DFT results

Calculations on ZrRhPdGa (space group I$\bar{4}$m2) with r2SCAN yield an interband ε2 (3 eV) of 20 and an interband ε2 (5 eV) of 13.

Calculations on PtAu$_{2}$Zn$_{2}$ (space group Cmmm) with r2SCAN yield a unscreened plasma energy of free electrons of 7.31 eV, a least unscreened plasma energy over polarisations of 6.71 eV, a plasmonic quality −ε1/ε2 at 633 nm of 0.75, a sunlight absorbed by an opaque piece of 31 %, a daylight through a 10 nm film of 33 % and a width of hyperbolic range of 0.00 eV.

With HSE06, we obtain for La3Hg3Sb4 (space group I-43d) a theoretical band gap of 0.00 eV.

With HSE06, we obtain for ordered Ge$_{0.125}$Si$_{0.875}$ (space group Cmm2) a theoretical band gap of 0.76 eV.